Calculated properties

zircon-type hafnium silicate, silicon monovacancy complexed with a fluorine dopant on an oxygen site by HSE06 (remark: the host may rearrange around F_O–v_Si(0); F_O–v_Si can rearrange into a lower defect; v_Si(0) can rearrange into a lower defect; v_Si can rearrange into a lower defect) -> binding energy (energy cost of separating the pair) for neutral pair from neutral constituents 6.58 eV
β-gallium oxide, fluorine dopant on an oxygen site complexed with a carbon dopant on an oxygen site by HSE06 (remark: the host may rearrange around C_O–F_O(+3); the host may rearrange around C_O(+2)) -> binding energy (energy cost of separating the pair) for C_O⁺² + F_O⁺¹ -> (C_O–F_O)⁺³ -0.31 eV